{"compound": "BaTe4O9", "space_group": "C2/c, #15", "system": "oxygen self-interstitial", "method": "HSE06", "remark": "further charges may be stable", "ε(0/-2) − Ev [eV]": 2.21, "Ec − ε(0/-2) [eV]": 2.09}